Calculated properties

compound; symmetry; functional; result
LuPd2Sb; Fm-3m, cubic; HSE06; "conventional cell volume 300.7 Å³; number of formula units Z 4"
Pd5Pb3; C2/c; r2SCAN; "unit cell volume 606.7 Å³; number of atoms in the cell 32; volume per atom 18.96 Å³"
AuCoMoTi; P4mm, tetragonal; PBE; "unit cell volume 60.05 Å³; number of atoms in the cell 4; volume per atom 15.01 Å³"
Bi2InO4Cl; P4/mmm; r2SCAN+rVV10; "cell volume V 127.3 Å³; number of formula units Z 1"
C2N3SiTi4; R3m, rhombohedral; GFN1-xTB (tight binding); "unit cell volume (hexagonal axes) 265.4 Å³; number of formula units Z 3"
bismuth indate (BiInO3); Pnma, orthorhombic; r2SCAN+rVV10; unit cell volume (Z = 4) 271.9 Å³
Cu2HgS4Si; I-4, tetragonal; HSE06; "cell volume 314.4 Å³; number of formula units Z 2"
Ag5Cl2PS4; Amm2, orthorhombic; PBEsol; "volume of the unit cell 491.8 Å³; number of formula units Z 2"